Simulation summary

- Cl₆Cr₂K (#162): r2SCAN+U+rVV10 volume of the unit cell 232.7 Å³, number of atoms in the cell 9, volume per atom 25.86 Å³
- C₂CdN₂S₂ (#12): DFT-r2SCAN conventional cell volume 259.0 Å³, number of atoms in the cell 14
- Al₃AsP₂ (#36): DFT-r2SCAN volume of the unit cell 509.8 Å³, number of formula units Z 4
- NaO₄VY (#107): DFT-PBE conventional cell volume 165.0 Å³, number of atoms in the cell 14